{"formula": "LaRhN3", "sg": "Cmmm, orthorhombic", "xc": "r2SCAN", "Vzz(La) [×10²¹ V/m²]": 8.10, "La-site field-gradient asymmetry parameter": 0.23, "magnitude of the La quadrupole coupling constant [MHz]": 40.4, "highest La NQR frequency [MHz]": 8.60, "Vzz(Rh) [×10²¹ V/m²]": 3.16, "Rh-site field-gradient asymmetry parameter": 0.07}
{"formula": "Mg5BeNiO8", "sg": "Immm, orthorhombic", "xc": "r2SCAN", "calculated band-gap energy [eV]": 2.0}
{"formula": "TmCuSe2", "sg": "P3m1, trigonal", "xc": "r2SCANh", "remark": "4f levels left out", "calculated smallest direct gap [eV]": 2.50, "calculated Eg (with SOC) [eV]": 1.96}
{"formula": "ScAu2Sn", "sg": "Fm-3m, cubic", "xc": "r2SCAN", "calculated band-gap energy [eV]": 0.0}
{"formula": "Ca4Au5Si2", "sg": "P2/m, monoclinic", "xc": "r2SCAN", "G-modulus [GPa]": 21.7, "Young's modulus [GPa]": 58.4, "Poisson's ratio ν": 0.34, "ρ [g cm⁻³]": 8.13, "bulk modulus B [GPa]": 57.2, "AU": 3.7}
{"formula": "Ba3CaS4", "sg": "Cmmm", "xc": "LDA", "formation enthalpy [eV per atom]": -2.2}
{"formula": "K2NpSnBr8", "sg": "P2/m, monoclinic", "case": "237Np Mössbauer spectrum", "xc": "r2SCAN", "Np Mössbauer isomer shift with respect to NpAl2 [mm/s]": -1}
{"formula": "CuPd(110) on CaF2(110) (fluorite structure)", "xc": "r2SCAN+rVV10", "interlayer distance at the interface [Å]": 2.40}
{"formula": "NpTaO5", "sg": "C2/c, monoclinic", "xc": "HSE06", "calculated smallest direct gap [eV]": 3.39}
{"formula": "Ca2CdO2Cl2", "sg": "C2/m, monoclinic", "xc": "r2SCAN with spin–orbit coupling", "spin-splitting energy ΔE (VB) [meV]": 0.00, "linear spin-splitting coefficient for holes [eV Å]": 0.00, "CB spin splitting [meV]": 0.00, "conduction band spin splitting parameter αc [eV Å]": 0.00}
{"formula": "NaZnP", "sg": "P4/nmm, tetragonal", "xc": "r2SCAN with spin–orbit coupling", "remark": "The undoped crystal's own electrons and holes change the coefficient by 10 μV/K or more up to 10¹⁸ per cm³ at 900 K, and the second set's often at heavier doping and lower temperature too. Those values hang on the gap, and on giving electrons and holes the same relaxation time. r2SCAN usually makes a gap too narrow. HSE06 gives these bands a gap of 1.75 eV", "σ/τ at zero doping and T = 600 K [×10¹⁸ per Ω m s]": 9.4e-05, "σ/τ at zero doping and T = 900 K [×10¹⁸ per Ω m s]": 0.0085}
{"formula": "Ca3Ce2HfN6", "sg": "C2/m, monoclinic", "xc": "r2SCAN", "formation enthalpy [eV per atom]": -1.6}
{"formula": "Sr2Au6In", "sg": "P-3m1, trigonal", "xc": "r2SCAN", "magnitude of the In quadrupole coupling constant [MHz]": 23.4, "highest In NQR frequency [MHz]": 3.90}
{"formula": "Ag3MgF6", "sg": "P21/c, monoclinic", "xc": "r2SCAN", "G-modulus [GPa]": 16.8, "Young's modulus [GPa]": 46.8, "Poisson's ratio ν": 0.39, "ρ [g cm⁻³]": 5.75, "bulk modulus B [GPa]": 71.7, "AU": 1.4}
{"formula": "Mg2ZnTe3", "sg": "Cc", "case": "gap: own, wavelength: 589, thickness: 500", "xc": "r2SCAN", "calculated Kane energy at the minimum direct band gap [eV]": 12.68}
{"formula": "RbVO2(IO3)2", "sg": "P-1, triclinic", "case": "holes", "xc": "HSE06 with spin–orbit coupling", "remark": "The holes are so heavy that they may hop rather than move in bands, which the calculation assumes", "S at carrier concentration 1e+18 cm⁻³ and T = 900 K [uV/K]": 821, "S at carrier concentration 1e+19 cm⁻³ and T = 900 K [uV/K]": 622, "S at carrier concentration 1e+20 cm⁻³ and T = 900 K [uV/K]": 424, "S at carrier concentration 1e+21 cm⁻³ and T = 900 K [uV/K]": 228}